* Lu$_{6}$S$_{12}$Te in R-3: HSE06 (remark: doubtful) calculated bandgap energy 0.34 eV
* AgAlSe$_{4}$Zn$_{2}$ in I-42m: r²SCAN calculated minimum direct band gap 1.66 eV
* Al$_{3}$Hf$_{3}$Zn in C2/m: r²SCAN average interband ε₂ between 800 and 2500 nm 25
* CaO$_{3}$Sr$_{2}$ in P-3m1, point defect Li$_{Ca}$: r2SCAN with HSE06 band edges unpaired electron number in the q = +2 state 1, unpaired electron number in the q = +1 state 0.00, unpaired electron number in the q = 0 state 1, unpaired electron number in the q = -1 state 0.00